Simulation summary

CaAgW2O8 (P-1, no. 2) was studied in r²SCAN, where its sizes of spin moments (with spin-orbit coupling, Ag) equals 0.39 μB. PdPt5Sn8 (P2/m, no. 10) was studied in MACE-MPA-0 (machine-learned potential), where its shear modulus (Hill average) equals 27.58 GPa, its Young's modulus (Hill average) equals 75.65 GPa, its highest zone-centre vibration of the computed cell equals 176.7 cm⁻¹, its energy of mixing from Pt3Sn4 and Pd3Sn4 in the R-3m structure equals -7.519 meV/atom, its Poisson's ratio (Hill average) equals 0.371 and its longitudinal speed of sound in a polycrystal equals 3.497 km/s. Li2LaYSe4 (P2/m, no. 10) was studied in r2SCAN0, where its calculated smallest direct gap equals 3.389 eV. Mg2ScSbO6 (R3, no. 146) was studied in r²SCAN (remark: signs depend on the cell's orientation), where its ions' part of the Pockels coefficient (r33) equals 2.53 pm/V, its ions' part of the Pockels coefficient (r13) equals -1.41 pm/V, its ions' part of the Pockels coefficient (r22) equals -0.74 pm/V, its ions' part of the Pockels coefficient (r11) equals 0.47 pm/V, its ions' part of the Pockels coefficient (r51) equals -0.12 pm/V and its ions' part of the Pockels coefficient (r41) equals 0.40 pm/V. La2SbO2 (I4/mmm, no. 139) was studied in r²SCAN, where its wavelength (dip in reflectance) equals 570 nm and its reflectance (dip in reflectance) equals 8 %. NiUS3 (Pnma, no. 62) was studied in r²SCAN, where its states at the Fermi level equals 0.065 per eV per atom. Within HSE06 with spin–orbit coupling, CdSe/Cd0.5Mg0.5Se on GaSb(001) is found to have an electron barrier from the first layer into the second of 0.573 eV, a hole barrier from the first layer into the second of 0.331 eV, a calculated first layer's gap of 1.388 eV and a calculated second layer's gap of 2.291 eV. CaLa2Mg9 (R-3m, no. 166) was studied in r²SCAN, where its colour CIELAB (L*) equals 86, its colour CIELAB (a*) equals 4, its colour CIELAB (b*) equals 1 and its colour CIELAB (C*) equals 4.